Calculated properties

tetragonal Rh5Ag (P4/mmm, No. 123), at 4 GPa
functional: MACE-MPA-0 (machine-learned potential)
remark: without LO-TO splitting
highest-frequency Γ mode without LO–TO splitting: 196 cm⁻¹

SrCuScTeS2 (Cmcm)
functional: r2SCAN
remark: without LO-TO splitting
highest-frequency Γ mode without LO–TO splitting: 306 cm⁻¹

hexagonal Ta4ZnC2P (P-6m2, No. 187)
functional: MACE-MPA-0 (machine-learned potential)
remark: without LO-TO splitting
highest-frequency Γ mode without LO–TO splitting: 519 cm⁻¹

hexagonal BeZn2SeTe2 (P63mc, No. 186)
functional: MACE-MPA-0 (machine-learned potential)
remark: without LO-TO splitting
highest-frequency Γ mode without LO–TO splitting: 482 cm⁻¹

rhombohedral AgBr3 (R-3m, No. 166)
functional: r2SCAN
remark: without LO-TO splitting
highest-frequency Γ mode without LO–TO splitting: 177 cm⁻¹

tetragonal Ta2Co2Ag (P4/mbm, No. 127)
functional: HSE06
remark: without LO-TO splitting
highest-frequency Γ mode without LO–TO splitting: 313 cm⁻¹

monoclinic Na2Ho2B2TeO10 (P21/c, No. 14)
functional: r2SCAN
remark: without LO-TO splitting
highest-frequency Γ mode without LO–TO splitting: 1379 cm⁻¹

orthorhombic BaSrCaFeO5 (Imm2, No. 44), at 4 GPa
functional: PET-OMat-S (machine-learned potential)
remark: without LO-TO splitting
highest-frequency Γ mode without LO–TO splitting: 599 cm⁻¹

rhombohedral Ti3Mo3Au2 (R32, No. 155)
functional: PBEsol
remark: without LO-TO splitting
highest-frequency Γ mode without LO–TO splitting: 293 cm⁻¹

antiperovskite Ca3AuN, -1.2% uniaxial strain along [001]
functional: HSE06
remark: without LO-TO splitting
highest-frequency Γ mode without LO–TO splitting: 354 cm⁻¹

PtAgCu2 (Cmmm)
functional: HSE06
remark: without LO-TO splitting
highest-frequency Γ mode without LO–TO splitting: 224 cm⁻¹

KNaS2O7 (P-1)
functional: r2SCAN
remark: without LO-TO splitting
highest-frequency Γ mode without LO–TO splitting: 1311 cm⁻¹

tetragonal TaMnIr2 (I-4m2, No. 119)
functional: HSE06
remark: not the ground state; without LO-TO splitting
highest-frequency Γ mode without LO–TO splitting: 246 cm⁻¹

cubic In2Ge2S7 (Fd-3m, No. 227)
functional: SevenNet-0 (machine-learned potential)
remark: without LO-TO splitting
highest-frequency Γ mode without LO–TO splitting: 400 cm⁻¹

tetragonal PtMn8 (I4/mmm, No. 139)
functional: PET-OMat-S (machine-learned potential)
remark: without LO-TO splitting
highest-frequency Γ mode without LO–TO splitting: 251 cm⁻¹

cubic mercuric peroxide (HgO2) (Pa-3, No. 205), at 15 GPa
functional: PBEsol
remark: without LO-TO splitting
highest-frequency Γ mode without LO–TO splitting: 846 cm⁻¹